{"formula": "BaGeSe3", "sg": "Cmce", "xc": "r2SCAN+rVV10", "vibrational entropy (50 K) [J/(mol K)]": 39.0, "vibrational entropy (100 K) [J/(mol K)]": 91.5, "vibrational entropy (200 K) [J/(mol K)]": 163.5, "vibrational entropy (298 K) [J/(mol K)]": 210.0, "vibrational entropy (600 K) [J/(mol K)]": 295.0, "vibrational entropy (1000 K) [J/(mol K)]": 358.5}